Simulation summary

DFT (LDA) predicts that ZrS2 [R-3m, #166] (+1% isotropic strain within the (0001) plane) has a softest optical mode frequency at q = 0 (negative if unstable) of 21.93 1/cm. hybrid DFT (HSE06) predicts that PbCdSn2Te3Se [Pmmm, #47] has a calculated band-gap energy of 0.00 eV. DFT (r2SCAN) gives Y2ScAu6 [C2/m] an ωp of 3.50 eV, a vF,rms of 4.26 ×10⁵ m/s, an electrical resistivity times electron MFP of 19.2 ×10⁻¹⁶ Ω m², a minimum plasma frequency of 3.25 eV, a largest intraband plasma frequency of 3.88 eV and a ρλ product along the best axis of 17.6 ×10⁻¹⁶ Ω m². DFT (r2SCAN) gives SrAg2GeSeS3 [P1, #1] (remark: signs depend on the cell's orientation) an electro-optic coefficient r13 of -0.46 pm/V, an electro-optic coefficient r12 of 0.44 pm/V, an electro-optic coefficient r61 of -0.14 pm/V, an electro-optic coefficient r23 of 0.13 pm/V, an electro-optic coefficient r63 of 0.12 pm/V and an electro-optic coefficient r33 of -0.11 pm/V. mBEEF predicts that AgInSiS4 [I-4, #82] has a harmonic mean of the directional hole effective masses of 1.171 m_e. PET-MAD-S 1.6 (machine-learned potential) predicts that ScSnH5 [Immm, #71] (remark: without LO-TO splitting) has an ω_max(Γ) of 1811 1/cm. DFT (r2SCAN) predicts that the (121) surface plane of SrAu2O4 [I4_1/a, #88] (remark: may be polar) has a γ_surf of 1.35 J/m². DFT (r2SCAN) gives NaSr17Cu18P18 [P-3m1, #164] a modulus of rigidity (G) of 50 GPa and an elastic modulus (E) of 122 GPa. r²SCAN+rVV10 gives YAsS [Cmce] a ρ of 5.26 g/cc, a decomposition energy (negative if stable) of 9 meV per atom, a cohesive energy (E_coh) of 5.32 eV per atom and a density of states at the Fermi level of 0.00 per eV per atom. PET-OMAD-S (machine-learned potential) predicts that Tl2SBr3Cl3 [Fmm2, #42] has a cell volume per atom of 26.5 Å³ per atom. DFT (r2SCAN) predicts that Ag5In [C2/m, #12] has a 46 component of the elastic stiffness tensor in Voigt notation of -14.1 GPa. DFT (r2SCAN) predicts that ScTiAl [P63/mmc] has a free-carrier plasma energy without interband screening of 2.16 eV, a minimum Drude plasma frequency over polarization directions of 2.05 eV, a lowest plasmon energy of 14.74 eV, a plasmonic FOM (−Re ε/Im ε) at 633 nm of 0.08, a solar absorptance αs (opaque) of 44 % and a fraction of daylight transmitted by a 10-nm-thick film of 25 %. DFT (r2SCAN) gives pyrite-type RhSe2 an Im ε_inter at ħω = 0.5 eV of 27, an Im ε_inter at ħω = 0.75 eV of 26, an Im ε_inter at ħω = 1 eV of 18, an Im ε_inter at ħω = 1.25 eV of 12, an Im ε_inter at ħω = 1.5 eV of 7.0 and an Im ε_inter at ħω = 2 eV of 6.6. DFT (r2SCAN) gives Ho2NiSn6 [Cmmm, #65] a ΔHf of -0.48 eV per atom. DFT (r2SCAN) predicts that In3PO4 [P6_3, #173] has a number of electrons in occupied 5s states per In atom of 1.5, an occupied In 5s band centre relative to the VBM of -3.29 eV, a number of electrons in occupied 5p states per In atom of 0.9, an occupied In 5p band centre relative to the VBM of -4.07 eV, a number of electrons in occupied 3p states per P atom of 1.1 and an occupied P 3p band centre relative to the VBM of -7.78 eV. HSE06+BSE gives LaYTa2O8 [P2] (-1.2% biaxial strain in the (001) plane) (remark: doubtful) a binding energy of the lowest zero-momentum exciton of 1.020 eV and a n_BSE(589 nm) of 2.182. r²SCAN-L predicts that Nd3Te4 [I-43d] has a ΔHf of -1.60 eV per atom. DFT (r2SCAN) gives Nb35ReN18 [Cm, #8] a ΔHf of -1.02 eV per atom. DFT (r2SCAN) gives Cd4ZnO5 [R3m] a r2SCAN-BTE κl ∥ a at 300 K of 7.62 W m⁻¹ K⁻¹, a lattice thermal conductivity along the b axis at 300 K (BTE, r2SCAN) of 7.62 W m⁻¹ K⁻¹, a lattice thermal conductivity along the c axis at 300 K (BTE, r2SCAN) of 4.41 W m⁻¹ K⁻¹, a thermal-conductivity-weighted median phonon mean free path at 300 K from r2SCAN BTE calculations of 19.2 nm, an isotopically pure average lattice thermal conductivity at 300 K (r2SCAN, BTE) of 6.67 W m⁻¹ K⁻¹ and a proportion of the scattering of heat-conducting phonons due to four-phonon processes at 300 K with the r²SCAN meta-GGA of 20.6 %. r²SCAN with HSE06 band edges gives a crystalline Pt3Au electrode on amorphous HfSiO4 (remark: a learned potential made the glass; doubtful) a hole Schottky barrier of 3.257 eV. DFT (r2SCAN) predicts that CaMgF4 [P4/nbm] has a principal EFG component Vzz at the Ca site of 0.74 ×10²¹ V/m², an asymmetry parameter η of the Ca EFG tensor of 0.00, a magnitude of CQ(Ca) of 0.728 MHz, a highest NQR transition frequency for Ca of 0.156 MHz, a principal EFG component Vzz at the Mg site of -1.33 ×10²¹ V/m² and an asymmetry parameter η of the Mg EFG tensor of 0.00. DFT (r2SCAN) predicts that Ti2Al [P63/mmc] has an electronic DOS in a window of about ±0.2 eV centered on the Fermi energy of 1.029 states/eV per atom, an unscreened plasma energy averaged over polarisation directions of 3.224 eV, a Drude ħω_p (ab-plane component) of 2.856 eV, a Drude plasma energy ħω_p along the c axis of 3.856 eV, a direction-averaged ρλ of 13.12 10⁻¹⁶ Ω m² and an in-plane ρ0 × λ (⊥ c) of 15.78 10⁻¹⁶ Ω m². DFT (r2SCAN) gives Co10GaB3 [Fm-3m, #225] a modulus of rigidity (G) of 83 GPa and an elastic modulus (E) of 222 GPa. DFT (r2SCAN) predicts that Ta4W2Al3C3 [C2/c, #15] has a density of states at the Fermi level with spin-orbit coupling of 0.30 per eV per atom and an atomization energy per atom with SOC of 6.97 eV per atom.